Computed values

formula	symmetry	functional	result
CaIn2F8	C2/m	Boltzmann equation in r2SCAN	wave-like tunneling fraction of the lattice thermal conductivity at 300 K from the Boltzmann transport equation with r2SCAN 20.00 %; highest-to-lowest directional ratio of lattice thermal conductivity κl at 300 K obtained by solving the BTE with r2SCAN force constants 1.65; worst-direction phonon thermal conductivity kph at 300 K (Boltzmann transport, r2SCAN) 1.67 W/m-K; r2SCAN Boltzmann-equation mean phonon linewidth relative to frequency at 300 K 5.50 %; mean phonon thermal conductivity at 300 K calculated with the r2SCAN functional 2.31 W/m-K
monoclinic SnHfO4	P2/c, No. 13	Boltzmann equation in r2SCAN	wave-like tunneling fraction of the lattice thermal conductivity at 300 K from the Boltzmann transport equation with r2SCAN 1.94 %; highest-to-lowest directional ratio of lattice thermal conductivity κl at 300 K obtained by solving the BTE with r2SCAN force constants 1.50; worst-direction phonon thermal conductivity kph at 300 K (Boltzmann transport, r2SCAN) 12.52 W/m-K; r2SCAN Boltzmann-equation mean phonon linewidth relative to frequency at 300 K 1.09 %; κl,avg (300 K, phonon BTE, r2SCAN) 15.89 W/m-K; direction-averaged κL (r2SCAN, 300 K, 20 nm grains) 5.3 W/m-K
orthorhombic CoY3O6	Cmc21, No. 36	Boltzmann equation in r2SCAN	wave-like tunneling fraction of the lattice thermal conductivity at 300 K from the Boltzmann transport equation with r2SCAN 12.70 %; r2SCAN Boltzmann-equation mean phonon linewidth relative to frequency at 300 K 2.65 %
tetragonal GaMg2AgSe4	I-42m, No. 121	Boltzmann equation in r2SCAN+rVV10	wave-like tunneling fraction of the lattice thermal conductivity at 300 K from the Boltzmann transport equation with r2SCAN 4.04 %; highest-to-lowest directional ratio of lattice thermal conductivity κl at 300 K obtained by solving the BTE with r2SCAN force constants 1.07; worst-direction phonon thermal conductivity kph at 300 K (Boltzmann transport, r2SCAN) 2.27 W/m-K; r2SCAN Boltzmann-equation mean phonon linewidth relative to frequency at 300 K 1.98 %; isotropically averaged lattice contribution to the thermal conductivity at 300 K (vdW-corrected r2SCAN) 2.4 W/m-K
hexagonal lithium zinc antimonide	P63mc, No. 186	Boltzmann equation in r2SCAN+rVV10	wave-like tunneling fraction of the lattice thermal conductivity at 300 K from the Boltzmann transport equation with r2SCAN 7.58 %; highest-to-lowest directional ratio of lattice thermal conductivity κl at 300 K obtained by solving the BTE with r2SCAN force constants 1.22; worst-direction phonon thermal conductivity kph at 300 K (Boltzmann transport, r2SCAN) 2.20 W/m-K; r2SCAN Boltzmann-equation mean phonon linewidth relative to frequency at 300 K 5.44 %; κl,avg (300 K, phonon BTE, r2SCAN) 2.36 W/m-K; r²SCAN+rVV10 κl,avg at T = 300 K and grain size d = 20 nm 1.36 W/m-K
trigonal ordered Ba0.5Ca0.5SnTeO6	P-3, No. 147	Boltzmann equation in r2SCAN	wave-like tunneling fraction of the lattice thermal conductivity at 300 K from the Boltzmann transport equation with r2SCAN 3.93 %; κph anisotropy (most conductive over least conductive direction) at T = 300 K in r2SCAN 2.7; r2SCAN phonon thermal conductivity κph in the direction of poorest heat conduction at 300 K 2.88 W/m-K; average frequency-normalised phonon broadening at 300 K at the r2SCAN level 1.0 %; κl,avg (300 K, phonon BTE, r2SCAN) 6.16 W/m-K
tetragonal RuSrO4	I41/a, No. 88	Boltzmann equation in r2SCAN	wave-like tunneling fraction of the lattice thermal conductivity at 300 K from the Boltzmann transport equation with r2SCAN 22.36 %; r2SCAN Boltzmann-equation mean phonon linewidth relative to frequency at 300 K 4.45 %
monoclinic SnZnLi2S4	Pc, No. 7	Boltzmann equation in r2SCAN	wave-like tunneling fraction of the lattice thermal conductivity at 300 K from the Boltzmann transport equation with r2SCAN 1.62 %; highest-to-lowest directional ratio of lattice thermal conductivity κl at 300 K obtained by solving the BTE with r2SCAN force constants 1.28; worst-direction phonon thermal conductivity kph at 300 K (Boltzmann transport, r2SCAN) 6.91 W/m-K; r2SCAN Boltzmann-equation mean phonon linewidth relative to frequency at 300 K 1.21 %; mean phonon thermal conductivity at 300 K calculated with the r2SCAN functional 7.81 W/m-K
rhombohedral ordered Mg0.5Hg0.5Te	R3m, No. 160	Boltzmann equation in r2SCAN	wave-like tunneling fraction of the lattice thermal conductivity at 300 K from the Boltzmann transport equation with r2SCAN 4.00 %; highest-to-lowest directional ratio of lattice thermal conductivity κl at 300 K obtained by solving the BTE with r2SCAN force constants 1.53; worst-direction phonon thermal conductivity kph at 300 K (Boltzmann transport, r2SCAN) 1.33 W/m-K; r2SCAN Boltzmann-equation mean phonon linewidth relative to frequency at 300 K 5.40 %; mean phonon thermal conductivity at 300 K calculated with the r2SCAN functional 1.8 W/m-K
cubic Si3As4	P-43m, No. 215	Boltzmann equation in r2SCAN+rVV10	wave-like tunneling fraction of the lattice thermal conductivity at 300 K from the Boltzmann transport equation with r2SCAN 0.59 %; highest-to-lowest directional ratio of lattice thermal conductivity κl at 300 K obtained by solving the BTE with r2SCAN force constants 1.00; worst-direction phonon thermal conductivity kph at 300 K (Boltzmann transport, r2SCAN) 20.46 W/m-K; r2SCAN Boltzmann-equation mean phonon linewidth relative to frequency at 300 K 0.44 %; κl,avg (300 K, phonon BTE, r2SCAN) 20.46 W/m-K
orthorhombic Rb2SiAs2	Ibam, No. 72	Boltzmann equation in r2SCAN	wave-like tunneling fraction of the lattice thermal conductivity at 300 K from the Boltzmann transport equation with r2SCAN 7.96 %; highest-to-lowest directional ratio of lattice thermal conductivity κl at 300 K obtained by solving the BTE with r2SCAN force constants 3.70; worst-direction phonon thermal conductivity kph at 300 K (Boltzmann transport, r2SCAN) 0.67 W/m-K; r2SCAN Boltzmann-equation mean phonon linewidth relative to frequency at 300 K 2.75 %; κl,avg (300 K, phonon BTE, r2SCAN) 1.32 W/m-K; direction-averaged κL (r2SCAN, 300 K, 50 nm grains) 0.9 W/m-K
tetragonal Ga2MgSiN4	I-42m, No. 121	Boltzmann equation in r2SCAN	wave-like tunneling fraction of the lattice thermal conductivity at 300 K from the Boltzmann transport equation with r2SCAN 0.16 %; highest-to-lowest directional ratio of lattice thermal conductivity κl at 300 K obtained by solving the BTE with r2SCAN force constants 1.10; worst-direction phonon thermal conductivity kph at 300 K (Boltzmann transport, r2SCAN) 80.96 W/m-K; r2SCAN Boltzmann-equation mean phonon linewidth relative to frequency at 300 K 0.37 %; mean phonon thermal conductivity at 300 K calculated with the r2SCAN functional 86.3 W/m-K
Cu2SiSe2S	Cmc21	Boltzmann equation in r2SCAN	wave-like tunneling fraction of the lattice thermal conductivity at 300 K from the Boltzmann transport equation with r2SCAN 2.56 %; highest-to-lowest directional ratio of lattice thermal conductivity κl at 300 K obtained by solving the BTE with r2SCAN force constants 1.18; worst-direction phonon thermal conductivity kph at 300 K (Boltzmann transport, r2SCAN) 3.99 W/m-K; average frequency-normalised phonon broadening at 300 K at the r2SCAN level 3.3 %; κl,avg (300 K, phonon BTE, r2SCAN) 4.23 W/m-K
InGa2Se4	P-3m1	Boltzmann equation in r2SCAN+rVV10	wave-like tunneling fraction of the lattice thermal conductivity at 300 K from the Boltzmann transport equation with r2SCAN 2.00 %; highest-to-lowest directional ratio of lattice thermal conductivity κl at 300 K obtained by solving the BTE with r2SCAN force constants 11.23; worst-direction phonon thermal conductivity kph at 300 K (Boltzmann transport, r2SCAN) 0.69 W/m-K; r2SCAN Boltzmann-equation mean phonon linewidth relative to frequency at 300 K 1.70 %; isotropically averaged lattice contribution to the thermal conductivity at 300 K (vdW-corrected r2SCAN) 5.39 W/m-K
rhombohedral ordered In0.5Ga0.5As0.5P0.5	R3m, No. 160	Boltzmann equation in r2SCAN+rVV10	wave-like tunneling fraction of the lattice thermal conductivity at 300 K from the Boltzmann transport equation with r2SCAN 0.32 %; highest-to-lowest directional ratio of lattice thermal conductivity κl at 300 K obtained by solving the BTE with r2SCAN force constants 1.11; worst-direction phonon thermal conductivity kph at 300 K (Boltzmann transport, r2SCAN) 20.34 W/m-K; r2SCAN Boltzmann-equation mean phonon linewidth relative to frequency at 300 K 1.01 %; isotropically averaged lattice contribution to the thermal conductivity at 300 K (vdW-corrected r2SCAN) 21.8 W/m-K
trigonal PbGeTeO6	P312, No. 149	Boltzmann equation in r2SCAN	wave-like tunneling fraction of the lattice thermal conductivity at 300 K from the Boltzmann transport equation with r2SCAN 3.43 %; highest-to-lowest directional ratio of lattice thermal conductivity κl at 300 K obtained by solving the BTE with r2SCAN force constants 2.84; worst-direction phonon thermal conductivity kph at 300 K (Boltzmann transport, r2SCAN) 2.40 W/m-K; r2SCAN Boltzmann-equation mean phonon linewidth relative to frequency at 300 K 1.36 %; mean phonon thermal conductivity at 300 K calculated with the r2SCAN functional 5.33 W/m-K